Simulation summary

crystal  space group  system  theory  result
Ni3In  Pm-3m  +4.5% shear strain between [001] and [110]  r²SCAN  mean nearest-neighbour (NN) spacing 2.574 Å; minimum first-shell distance around Ni 2.574 Å; d_max from Ni to its first coordination shell 2.657 Å
IrPtNi2Al4  I4mm, No. 107  uniaxial [110] strain of +3%, laterally clamped  r²SCAN  mean nearest-neighbour (NN) spacing 2.556 Å; minimum first-shell distance around Ir 2.554 Å; d_max from Ir to its first coordination shell 3.166 Å
HgZn4SeTe4  R3m  (11-20) surface, 4.3 Å film  HSE  mean nearest-neighbour (NN) spacing 2.544 Å; film thickness measured between the outermost atomic centers 3.014 Å; shortest interatomic distance 2.391 Å
FeCoPdNi  P2/m, No. 10  +1% equibiaxial strain in (001), other strain components zero  GGA-PBEsol  mean nearest-neighbour (NN) spacing 2.560 Å; minimum first-shell distance around Ni 2.560 Å; d_max from Ni to its first coordination shell 2.637 Å
(10-10)-oriented CaAg2Ga surface  R-3m, No. 166  d_slab = 6.5 Å  r²SCAN  mean nearest-neighbour (NN) spacing 2.765 Å; film thickness measured between the outermost atomic centers 5.640 Å; shortest interatomic distance 2.606 Å
(010)-oriented ordered In0.5Al0.5P0.5Sb0.5 surface  Cc, No. 9  d_slab = 8.5 Å  HSE  mean nearest-neighbour (NN) spacing 2.482 Å; film thickness measured between the outermost atomic centers 7.171 Å; shortest interatomic distance 2.342 Å
InSiTe3  P-31m  +2.4% biaxial strain in the (0001) plane, other dimensions held  HSE06+D3  mean nearest-neighbour (NN) spacing 2.581 Å; minimum first-shell distance around Te 2.521 Å; d_max from Te to its first coordination shell 2.521 Å
VPd  Pmma, No. 51  uniaxial [100] strain of +1.5%, laterally clamped  GGA-PBEsol  mean nearest-neighbour (NN) spacing 2.652 Å; minimum first-shell distance around Pd 2.652 Å; d_max from Pd to its first coordination shell 2.752 Å